First-principles data

Crystal; Symmetry; Method; Remark; Result
hexagonal La₃BeAlS₇; P6₃; r²SCAN; -; "F_vib(50 K) 40 meV per atom; F_vib(100 K) 37 meV per atom; F_vib(200 K) 22 meV per atom; F_vib(298 K) -4 meV per atom; F_vib(600 K) -123 meV per atom; F_vib(1000 K) -339 meV per atom"
monoclinic Ba₂Sn₃PbTe₆; Cm; r²SCAN; -; atomic volume 36.7 Å³ per atom
monoclinic LaTmS₃; P2₁/m; r²SCAN; 4f levels left out; "hull distance 6 meV per atom; mass density 5.74 g/cm³"
cubic SrB₆; Pm3̄m; r²SCAN; -; atomic volume 10.5 Å³ per atom
orthorhombic Sr₃Ga₉Al₂; Immm; r²SCAN; -; "average Bader volume of Sr 18.6 Å^3; average Bader volume of Ga 22.6 Å^3; average Bader volume of Al 17.6 Å^3"
tetragonal ScRuRh₂B; P4/mmm; PBEsol; -; "ρ0λ within the basal plane 15.33 10⁻¹⁶ Ω m²; c-axis resistivity–mean free path product 10.06 10⁻¹⁶ Ω m²; VRH Poisson's ratio 0.260; vL (polycrystal) 6.628 km/s; transverse elastic wave velocity in the polycrystal 3.775 km/s; Debye temperature ΘD from the average sound velocity 524.9 K"
orthorhombic Zr₃PbO₈; C222; r²SCAN; -; average distance from Zr to its 6 nearest neighbors 2.105 angstrom
trigonal SnAs₄Se₇; P3̄m1; HSE06 with spin–orbit coupling; -; "intrinsic electron or hole concentration at 300 K 5.1e+15 per cm³; intrinsic electron or hole concentration at 600 K 7.7e+17 per cm³; intrinsic electron or hole concentration at 900 K 5.7e+18 per cm³"